TaAg3S3Te (space group R3m); rev-vdW-DF2; cell volume (hexagonal axes) 682.8 Å³; number of atoms in the cell 24
Cu3PTe4 (space group I-42m); DFT (r2SCAN); cell volume (16 atoms) 409.4 Å³
tetragonal Heusler SnRh2Fe; DFT (PBEsol); cell volume (8 atoms) 116.8 Å³
Mg2AsN3 (space group Cmc2_1); hybrid DFT (HSE06); cell volume (Z = 4) 286.1 Å³
RbBF4 (space group I4_1/amd); r2SCAN+rVV10; cell volume (24 atoms) 390.5 Å³
Hg3Se2Te (space group P31m); MACE-MPA-0 (machine-learned potential); cell volume 396.6 Å³; number of atoms in the cell 12
TlOCl (space group Pmmn); DFT (r2SCAN); cell volume 131.9 Å³; number of formula units Z 2; volume per atom 21.99 Å³
Zn16Fe7Zr6 (space group Fm-3m); DFT (PBE); cell volume (Z = 4) 1786 Å³
hexagonal ZrO (space group P-62m); DFT (r2SCAN); cell volume 77.22 Å³; number of atoms in the cell 6
Al2GaInO6 (space group Cm); DFT (PBEsol); cell volume 208.5 Å³; number of formula units Z 2
V7HfSr32N32 (space group P1); HSEsol; cell volume 1308 Å³; number of atoms in the cell 72
CoMgSb (space group F-43m); DFT (r2SCAN); cell volume 216.2 Å³; number of atoms in the cell 12; volume per atom 18.02 Å³
CuLa2Ba (space group P-3m1); HISS; cell volume 163.0 Å³; number of formula units Z 1; volume per atom 40.76 Å³
Ca2LiPSe (space group P4/mmm); PET-OMat-S (machine-learned potential); cell volume 132.2 Å³; number of atoms in the cell 5
MgTe (space group P3m1); DFT (r2SCAN); cell volume (Z = 10) 675.8 Å³
ZrHfS4 (space group R-3m); DFT (PBEsol); cell volume (hexagonal axes) 328.9 Å³; number of formula units Z 3; volume per atom 18.27 Å³
AuZn5 (space group P-62m); DFT (PBEsol); cell volume (6 atoms) 85.80 Å³
Re2PtC (space group P-6m2); DFT (r2SCAN); cell volume (Z = 1) 50.08 Å³
Ga2Co6N (space group I4/mmm); DFT (r2SCAN); cell volume 190.8 Å³; number of atoms in the cell 18; volume per atom 10.60 Å³
Ga8Ir3Np3 (space group Imm2); DFT (r2SCAN); cell volume (28 atoms) 503.7 Å³
NbAg3O4 (space group I-42m); r2SCAN+rVV10; cell volume 256.4 Å³; number of formula units Z 2
Zn4CdS3Te2 (space group R3m); HSE12s; cell volume (hexagonal axes) 737.3 Å³; number of atoms in the cell 30
CuPd3Mg4 (space group Cmcm); DFT (r2SCAN); cell volume 500.2 Å³; number of atoms in the cell 32
Cu7Nb (space group Fm-3m); SevenNet-0 (machine-learned potential); cell volume (32 atoms) 419.6 Å³
413 MAX phase AlTi4N3; GFN1-xTB (tight binding); cell volume 163.9 Å³; number of atoms in the cell 16
Ta2Nb2Ir5 (space group Immm); DFT (r2SCAN); cell volume (Z = 2) 284.9 Å³; volume per atom 15.83 Å³
Al6PtLa2Si4 (space group R-3m); PET-OMat-S (machine-learned potential); cell volume (hexagonal axes, Z = 3) 812.1 Å³; volume per atom 20.82 Å³
TmLa3 (space group P6_3/mmc); DFT (r2SCAN); cell volume (8 atoms) 291.5 Å³
Nd2ZnMnO6 (space group C2/m); r2SCAN+U; cell volume (20 atoms) 230.4 Å³; volume per atom 11.52 Å³
MoAg2O4 (space group Fd-3m); DFT (PBEsol); cell volume (Z = 8) 783.4 Å³; volume per atom 13.99 Å³
ZrBaN2 (space group P4/nmm); PET-OMat-S (machine-learned potential); cell volume 148.8 Å³; number of atoms in the cell 8
K2TeCl3I3 (space group R3m); DFT (PBEsol); cell volume (hexagonal axes, 27 atoms) 1008 Å³; volume per atom 37.34 Å³